Computed values

La2Pt2Si (Immm, orthorhombic) | DFT (r2SCAN) | average interband dielectric loss factor ε″ over the 800–2500 nm band: 31
AgAu3 (Cmmm, orthorhombic) | DFT (r2SCAN) | average interband dielectric loss factor ε″ over the 800–2500 nm band: 6.6
Os2PuSi2 (I4/mmm, tetragonal) | DFT (r2SCAN) | average interband dielectric loss factor ε″ over the 800–2500 nm band: 31
GaRu6Ta5 (Immm, orthorhombic) | DFT (r2SCAN) | average interband dielectric loss factor ε″ over the 800–2500 nm band: 30